According to DFT-HSE06, Bi substituting for Nb in Hf3NbN4 in R-3m (1 in 4) has a density of states within about 0.4 eV of the Fermi level of 0.262 states/eV per atom.

At the DFT-HSE06 level, CoCr in #123 shows a density of states within about 0.2 eV of the Fermi level of 0.380 states/eV per atom and a mean Fermi velocity of 7.903 10⁵ m/s.

At the DFT-r2SCAN level, N2O6Tl in P1, No. 1 shows an electrons per atom (filled shells, O 2p) of 4.4 and a band centre from the valence band top (filled shells, O 2p) of -3.16 eV.

According to DFT-r2SCAN, GaCo<sub>4</sub>CuSe<sub>8</sub> in #216 has an elastic constant (C11) of 150 GPa, an elastic constant (C12) of 70.1 GPa and an elastic constant (C44) of 59.3 GPa.

According to DFT-r2SCAN, Pt<sub>2</sub>Y<sub>7</sub>S<sub>2</sub> in #44 has a bulk modulus of 67 GPa.

At the r²SCAN with HSE06 band edges level, InAs (100) contacted by Be (remark: this method failed a lab check: a barrier's change between two contacts on one III–V crystal; this method failed a lab check: a barrier's change between two nitrides or other such compounds on Si or Ge) shows an electron barrier of -0.554 eV and a hole barrier of 0.803 eV.

At the rev-vdW-DF2 level, AlPd<sub>2</sub>Zr<sub>3</sub> in #123 shows a density of states within about 0.4 eV of the Fermi level of 0.884 states/eV per atom.

According to r²SCAN+rVV10 and r²SCAN, AgZn2AlTe4 in I-42m has a largest shear thickness coupling k2 of 0.0 %, a largest clamped film e31f of 0.04 C/m² and a largest harvesting figure of 0 GPa.

According to DFT-r2SCAN, a (301)-oriented ZnFe<sub>8</sub> surface in #139 has a work function of 4.77 eV.

At the r²SCAN + SOC level, CsKBe2Cl6 in C2/c shows a valence spin splitting of 0.00 meV, a valence spin splitting coefficient α of 0.00 eV Å, a conduction spin splitting of 0.00 meV and a conduction spin splitting coefficient α of 0.00 eV Å.

At the DFT-r2SCAN level, Co<sub>2</sub>MgGd<sub>2</sub> in #65 shows a surface energy of the lowest termination of the easiest face of 0.76 J/m² and a work function of the lowest termination of the easiest face of 2.88 eV.

According to Stillinger-Weber (force field), Cd3Zn2S4Se in R3m (-1.5% uniaxial strain along [11-20]) has a lowest optical phonon at the zone centre (negative if imaginary) of 47.05 cm⁻¹.

At the DFT-r2SCAN level, AlGaHf in #74 shows a calculated band gap of 0.00 eV.

According to r²SCAN+U, Mn<sub>2</sub>ZnGeO<sub>6</sub> in #146 (600 K) has a lattice thermal conductivity (a) of 3.7 W/(m K), a lattice thermal conductivity (b) of 3.7 W/(m K) and a lattice thermal conductivity (c) of 2.5 W/(m K).

At the N12 level, BaSrW2O8 in I-4m2 (remark: without LO-TO splitting) shows a top optical phonon of 965 cm-1.

At the DFT-r2SCAN level, Y3AgIn3Ge2 in P-62m shows an elastic constant (C11) of 111 GPa, an elastic constant (C12) of 60.3 GPa, an elastic constant (C13) of 53.2 GPa, an elastic constant (C33) of 132 GPa and an elastic constant (C44) of 45.2 GPa.

According to r²SCAN+rVV10, SnY<sub>4</sub>AsTe<sub>2</sub> in #10 has a band centre from the Fermi level (filled shells, Te 5p) of -4.12 eV.

At the SCAN level, Tl<sub>2</sub>TeI<sub>6</sub> in #14 shows an energy of formation of -0.41 eV/atom.

According to DFT-r2SCAN, Rh<sub>3</sub>ScAs<sub>2</sub> in #12 has an electrons per atom (filled shells, As 4p) of 3.5 and a band centre from the Fermi level (filled shells, As 4p) of -4.94 eV.

According to DFT-PBEsol, a neutral Au vacancy (next to 5 Sb and 1 Sn) in Au3SnSb2 in I4/mmm (30-atom cell) has a density of states within about 0.4 eV of the Fermi level of 0.415 states/eV per atom.

According to DFT-r2SCAN, InSr<sub>4</sub>Ge in #15 has a nearest neighbours (Sr–Ge) of 3.24 Å and a nearest neighbours (Sr–In) of 3.53 Å.

At the DFT-r2SCAN level, Pd<sub>3</sub>Ni<sub>2</sub>Ti in #65 shows an elastic constant (C11) of 255 GPa, an elastic constant (C12) of 154 GPa, an elastic constant (C13) of 155 GPa, an elastic constant (C22) of 259 GPa, an elastic constant (C23) of 152 GPa and an elastic constant (C33) of 262 GPa.

At the r²SCAN+rVV10 with HSE06 band edges level, the point defect As<sub>Ge</sub> in Sc<sub>2</sub>GeTe<sub>4</sub> in #12 (at the chemical potential limit most favorable to the defect) (remark: further charges may be stable) shows a formation energy with Fermi level at valence band top (charge +1) of 0.22 eV, a formation energy with Fermi level at valence band top (charge 0) of 0.88 eV and a formation energy with Fermi level at valence band top (charge -1) of 1.37 eV.

According to DFT-r2SCAN, a (110)-oriented In<sub>2</sub>Y<sub>3</sub>La surface in #26 (d<sub>slab</sub> = 9.3 Å) (remark: doubtful: it includes the strain energy of another functional's geometry) has a surface energy of 1.05 J/m2.